Computed values

S (sulphur) [P212121] by r2SCAN+rVV10 → B/G 1.41, longitudinal sound velocity vL 2.96 km s⁻¹, transverse acoustic velocity 1.78 km s⁻¹, Debye sound velocity vD 1.97 km s⁻¹, θD 202 K, amorphous limit of the lattice thermal conductivity 0.43 W m-1 K-1 [measured: S (α, orthorhombic, Fddd): Debye temperature = 527 K (298 K)]
Ag4SbSe5 [I4/m] by r²SCAN (remark: metallic, and in good metals electrons carry most of the heat) → B/G 2.91, longitudinal sound velocity vL 3.72 km s⁻¹, transverse acoustic velocity 1.80 km s⁻¹, Debye sound velocity vD 2.03 km s⁻¹, θD 216 K, amorphous limit of the lattice thermal conductivity 0.52 W m-1 K-1
LiTlNd2Mo4O16 [C2/c] by r²SCAN → B/G 2.09, longitudinal sound velocity vL 3.82 km s⁻¹, transverse acoustic velocity 2.07 km s⁻¹, Debye sound velocity vD 2.31 km s⁻¹, θD 284 K, amorphous limit of the lattice thermal conductivity 0.76 W m-1 K-1
YScMg14 [P4/mmm] by r²SCAN (remark: metallic, and in good metals electrons carry most of the heat) → B/G 1.53, longitudinal sound velocity vL 6.05 km s⁻¹, transverse acoustic velocity 3.57 km s⁻¹, Debye sound velocity vD 3.96 km s⁻¹, θD 413 K, amorphous limit of the lattice thermal conductivity 0.90 W m-1 K-1
MnPt6Zn [P4/mmm] by r²SCAN (remark: metallic, and in good metals electrons carry most of the heat) → B/G 2.75, longitudinal sound velocity vL 4.36 km s⁻¹, transverse acoustic velocity 2.16 km s⁻¹, Debye sound velocity vD 2.42 km s⁻¹, θD 294 K, amorphous limit of the lattice thermal conductivity 0.80 W m-1 K-1
Fe7Sb10O18Br8 [P-1] by r2SCAN+U+rVV10 → B/G 2.25, longitudinal sound velocity vL 3.13 km s⁻¹, transverse acoustic velocity 1.65 km s⁻¹, Debye sound velocity vD 1.85 km s⁻¹, θD 207 K, amorphous limit of the lattice thermal conductivity 0.51 W m-1 K-1
NbPd4In [C2/m] by r²SCAN (remark: metallic, and in good metals electrons carry most of the heat) → B/G 3.26, longitudinal sound velocity vL 4.73 km s⁻¹, transverse acoustic velocity 2.21 km s⁻¹, Debye sound velocity vD 2.48 km s⁻¹, θD 293 K, amorphous limit of the lattice thermal conductivity 0.80 W m-1 K-1
Ti2Co2IrPtAl2 [P-4m2] by r²SCAN (remark: metallic, and in good metals electrons carry most of the heat) → B/G 2.01, longitudinal sound velocity vL 5.78 km s⁻¹, transverse acoustic velocity 3.16 km s⁻¹, Debye sound velocity vD 3.52 km s⁻¹, θD 438 K, amorphous limit of the lattice thermal conductivity 1.2 W m-1 K-1
La2Cu4AgGe3 [P-4m2] by r²SCAN (remark: metallic, and in good metals electrons carry most of the heat) → B/G 2.35, longitudinal sound velocity vL 4.49 km s⁻¹, transverse acoustic velocity 2.34 km s⁻¹, Debye sound velocity vD 2.62 km s⁻¹, θD 295 K, amorphous limit of the lattice thermal conductivity 0.73 W m-1 K-1
MnAl2AsO8 [Cmmm] by r2SCAN+U → B/G 1.58, longitudinal sound velocity vL 9.42 km s⁻¹, transverse acoustic velocity 5.52 km s⁻¹, Debye sound velocity vD 6.12 km s⁻¹, θD 874 K, amorphous limit of the lattice thermal conductivity 2.6 W m-1 K-1
Mg2CdZn2Te5 [I-4m2] by r2SCAN+rVV10 → B/G 2.64, longitudinal sound velocity vL 3.67 km s⁻¹, transverse acoustic velocity 1.84 km s⁻¹, Debye sound velocity vD 2.07 km s⁻¹, θD 195 K, amorphous limit of the lattice thermal conductivity 0.41 W m-1 K-1
Ca5Cu2Sn5 [Immm] by r²SCAN (remark: metallic, and in good metals electrons carry most of the heat) → B/G 1.68, longitudinal sound velocity vL 4.22 km s⁻¹, transverse acoustic velocity 2.43 km s⁻¹, Debye sound velocity vD 2.69 km s⁻¹, θD 272 K, amorphous limit of the lattice thermal conductivity 0.58 W m-1 K-1
Zr2Se3S3 [Pm] by r2SCAN+rVV10 → B/G 1.77, longitudinal sound velocity vL 3.75 km s⁻¹, transverse acoustic velocity 2.13 km s⁻¹, Debye sound velocity vD 2.37 km s⁻¹, θD 248 K, amorphous limit of the lattice thermal conductivity 0.55 W m-1 K-1
SrPd5Te2 [Immm] by r²SCAN (remark: metallic, and in good metals electrons carry most of the heat) → B/G 5.73, longitudinal sound velocity vL 3.68 km s⁻¹, transverse acoustic velocity 1.38 km s⁻¹, Debye sound velocity vD 1.57 km s⁻¹, θD 171 K, amorphous limit of the lattice thermal conductivity 0.48 W m-1 K-1
Ta3Zn2N [P4132] by r²SCAN (remark: metallic, and in good metals electrons carry most of the heat) → B/G 1.68, longitudinal sound velocity vL 5.44 km s⁻¹, transverse acoustic velocity 3.13 km s⁻¹, Debye sound velocity vD 3.48 km s⁻¹, θD 430 K, amorphous limit of the lattice thermal conductivity 1.1 W m-1 K-1
Y4Ni3RuSi4 [P-4m2] by r²SCAN (remark: metallic, and in good metals electrons carry most of the heat) → B/G 1.77, longitudinal sound velocity vL 5.56 km s⁻¹, transverse acoustic velocity 3.16 km s⁻¹, Debye sound velocity vD 3.51 km s⁻¹, θD 399 K, amorphous limit of the lattice thermal conductivity 0.96 W m-1 K-1